Calculated properties

Within r2SCAN, Au12 Pd3 Zn1 (space group P4/mmm) is found to have a total DOS at the Fermi energy calculated with SOC of 0.34 per eV per atom.

CaAu2Al4Si (space group P4/nmm) was studied in r2SCAN, where its total DOS at the Fermi energy calculated with SOC equals 0.24 per eV per atom.

Al1 Au1 Fe2 (space group P4mm) was studied in r2SCAN, where its total DOS at the Fermi energy calculated with SOC equals 0.38 per eV per atom.

Within r2SCAN, LaCo2SbN (space group Cmcm) is found to have a total DOS at the Fermi energy calculated with SOC of 0.52 per eV per atom.

Ag1 Cl6 Pb1 Rb2 (space group P21/c) was studied in r2SCAN+rVV10, where its total DOS at the Fermi energy calculated with SOC equals 0.16 per eV per atom.

Au1 La4 Pd7 (space group P-1) was studied in r2SCAN, where its total DOS at the Fermi energy calculated with SOC equals 0.45 per eV per atom.

Within r2SCAN, Co1 Ga4 Ir2 Sc1 (space group R-3m) is found to have a total DOS at the Fermi energy calculated with SOC of 0.48 per eV per atom.

Within r2SCAN, CuAu2 (space group C2/m) is found to have a total DOS at the Fermi energy calculated with SOC of 0.27 per eV per atom.

Within r2SCAN, B4 Mg1 Pt12 (space group Im-3) is found to have a total DOS at the Fermi energy calculated with SOC of 0.54 per eV per atom and a cohesion energy calculated with SO coupling of 5.44 eV atom⁻¹.

Within r2SCAN, Cu2 Hf1 Y1 (space group P4/mmm) is found to have a total DOS at the Fermi energy calculated with SOC of 0.80 per eV per atom and a cohesion energy calculated with SO coupling of 4.63 eV atom⁻¹.

Within r2SCAN, Fe1 Ni5 Pt6 (space group Cmmm) is found to have a total DOS at the Fermi energy calculated with SOC of 0.87 per eV per atom and a cohesion energy calculated with SO coupling of 5.04 eV atom⁻¹.

Within r2SCAN, MgHf2Zr (space group P4mm) is found to have a total DOS at the Fermi energy calculated with SOC of 0.96 per eV per atom and a cohesion energy calculated with SO coupling of 4.81 eV atom⁻¹.

Ga4 Ir3 Pd1 (space group P4/mmm) was studied in r2SCAN, where its total DOS at the Fermi energy calculated with SOC equals 0.37 per eV per atom.

Hf1 Ir1 Pd1 Zn1 (space group F-43m) was studied in r2SCAN, where its total DOS at the Fermi energy calculated with SOC equals 0.49 per eV per atom.

CrCoIr3 (space group P-1) was studied in r2SCAN, where its total DOS at the Fermi energy calculated with SOC equals 0.73 per eV per atom and its cohesion energy calculated with SO coupling equals 5.54 eV atom⁻¹.

As4 Ba2 Sr1 U1 (space group P2/m) was studied in r2SCAN+rVV10, where its total DOS at the Fermi energy calculated with SOC equals 0.28 per eV per atom.